DFT results

At the AMSET without the carriers' screening of phonons (r2SCAN's bands fitted to HSE06's, with spin-orbit coupling) level, Cd2Se3S (No. 4) (temperature: 600, bands: hse06, carriers: holes, doping: 19) shows an AMSET hole drift mobility at T = 600 K of 17 cm² V⁻¹ s⁻¹, a second-best-axis μ_p at 600 K computed with AMSET of 17 cm² V⁻¹ s⁻¹, a polar optical phonon (POP) fraction of intrinsic hole scattering at 600 K of 98 %, a polar optical phonon scattering rate of holes in the pure crystal at 600 K of 186.4 per ps, an AMSET-calculated mobility at 600 K for a hole concentration of 10¹⁹ cm⁻³ of 16 cm² V⁻¹ s⁻¹ and an AMSET electrical conductivity at 600 K for a hole concentration of 10¹⁹ cm⁻³ of 26 S/cm.

At the AMSET without the carriers' screening of phonons (r2SCAN's bands fitted to HSE06's, with spin-orbit coupling) level, Ag2Ga2TeS3 (No. 5) shows an AMSET hole drift mobility at T = 600 K of 6 cm² V⁻¹ s⁻¹, a (S²σ)_max for hole doping (AMSET, T = 600 K) of 4.6 μW/(cm K²), a Seebeck coefficient calculated with AMSET at 600 K and a hole concentration of 10¹⁹ cm⁻³ of 439 μV K⁻¹, a p-type zT_max at 600 K for an assumed κ_lat of 0.23, a second-best-axis μ_p at 600 K computed with AMSET of 5 cm² V⁻¹ s⁻¹ and a polar optical phonon scattering rate of holes in the pure crystal at 600 K of 196.3 per ps.

According to AMSET without the carriers' screening of phonons (r2SCAN's bands fitted to HSE06's, with spin-orbit coupling), Zr2N2Se (P63/mmc) has an AMSET hole drift mobility at T = 600 K of 29 cm² V⁻¹ s⁻¹, a (S²σ)_max for hole doping (AMSET, T = 600 K) of 8.7 μW/(cm K²), a Seebeck coefficient calculated with AMSET at 600 K and a hole concentration of 10¹⁹ cm⁻³ of 336 μV K⁻¹, a p-type zT_max at 600 K for an assumed κ_lat of 0.40, a second-best-axis μ_p at 600 K computed with AMSET of 31 cm² V⁻¹ s⁻¹ and a polar optical phonon scattering rate of holes in the pure crystal at 600 K of 97.3 per ps.

At the AMSET, without screening, in r2SCAN with spin-orbit coupling level, Sr4BiNTe (No. 129) (temperature: 600, carriers: holes, doping: 19) shows an AMSET hole drift mobility at T = 600 K of 5 cm² V⁻¹ s⁻¹, a Seebeck coefficient calculated with AMSET at 600 K and a hole concentration of 10¹⁹ cm⁻³ of 398 μV K⁻¹ and a (S²σ)_max for hole doping (AMSET, T = 600 K) of 4.0 μW/(cm K²).

At the AMSET without the carriers' screening of phonons (r2SCAN's bands fitted to HSE06's, with spin-orbit coupling) level, ZnInAsSe (No. 31) (temperature: 600, bands: hse06, carriers: holes, doping: 19) shows an AMSET hole drift mobility at T = 600 K of 44 cm² V⁻¹ s⁻¹, a second-best-axis μ_p at 600 K computed with AMSET of 22 cm² V⁻¹ s⁻¹, a polar optical phonon (POP) fraction of intrinsic hole scattering at 600 K of 90 %, a polar optical phonon scattering rate of holes in the pure crystal at 600 K of 90.7 per ps, an AMSET-calculated mobility at 600 K for a hole concentration of 10¹⁹ cm⁻³ of 36 cm² V⁻¹ s⁻¹ and an AMSET electrical conductivity at 600 K for a hole concentration of 10¹⁹ cm⁻³ of 58 S/cm.